First-principles data

Ni2PdTiO6 (R3)
functional: r²SCAN+U and HSE06
k²_max (thickness-shear mode): 6.5 %
maximum e31,f of a clamped film: 1.27 C/m²
maximum harvesting FOM (e31,f)²/(ε_0ε_r): 7.5 GPa

Rb3TcO3 (Cmcm)
functional: r2SCAN
n-type DOS effective mass: 23 m0
effective density of states in the conduction band at 300 K: 2.8e+21 per cm³
energy separation to the next conduction band of the same spin: 0.11 eV
hole effective mass: 25 m0
density of states effective mass of holes: 16 m0
VB effective density of states at 300 K: 1.6e+21 per cm³